Computed values

ordered Zr0.5Hf0.5C (P-6m2) by DFT-PBEsol → ρ 9.799 g/cm^3, average nearest-neighbor distance 2.311 Å, unit-cell edge length a 3.328 Å, unit-cell edge length c 5.189 Å, average of the 6 shortest interatomic distances from the Hf site 2.304 Å
AlCu2 (I4/mmm) by DFT-PBEsol → cell volume per atom 12 Å³ per atom
B2 AlPt (Pm-3m) by revPBE → D(E) averaged from about 0.2 eV below to about 0.2 eV above EF 0.337 states/eV per atom
CsNbI6 (F-43m) by a constant relaxation time in r2SCAN with spin-orbit coupling → Seebeck coefficient α (no doping, 600 K) 49 μV/K, S (n-type, 10²¹ cm⁻³, 600 K, constant τ) -131 μV/K, CRTA Seebeck coefficient α at a p-type doping level of 10²¹ cm⁻³ and 600 K 141 μV/K
Ag2FeGaS4 (I-4) by r2SCAN+rVV10 → magnetic moment per atom 0.0 Bohr magnetons per atom
KCdP (P4/nmm) by DFT-PBEsol → formation energy per atom -0.4 eV/atom
Pd2CuZn (Fm-3m) by phonons alone in PBEsol, at 300 K → electron mean free path at room temperature 60.5 nm
BAsO3 (Cc) by DFT (r2SCAN) → optical dielectric constant 2.94, wavenumber of the lowest optical phonon at the Γ point 87 cm^-1, highest Γ-point phonon frequency including LO–TO splitting 1405 cm^-1
BaMn2Ni2As3 (P-4m2) by DFT (r2SCAN) → maximum local magnetic moment 3.69 Bohr magnetons, magnetization 0.53 T, magnitude of the spin polarization at the Fermi level 79 %, E(lowest non-FM order) − E(FM) 5.8 meV per magnetic atom
Li2GdAu4 (I4/mmm) by DFT-PBEsol → cell volume per atom 18 Å³ per atom
(AsCl3)(BrCl)(Cl2) (P-1) by r2SCAN+rVV10 → formation energy per atom -0.5 eV/atom
ScRu2 (P6_3/mmc) by linear response in PBEsol → λep 0.80
K2Sn3S6 (C2/m) by r2SCAN+rVV10 → ρ 3.59 g/cm^3, crystal binding energy relative to isolated atoms 3.60 eV/atom
BaLu2CdO5 (Cmcm) by DFT (r2SCAN) → formation energy per atom -3.0 eV/atom
HgPdF4 (P4/mbm) by hybrid DFT (HSE06) → theoretical minimum direct band gap 2.05 eV
MgNi2P2 (I4/mmm) by DFT (r2SCAN) → electrical resistivity of a square nanowire 8 nm wide at room temperature (r2SCAN) 21.0 μΩ cm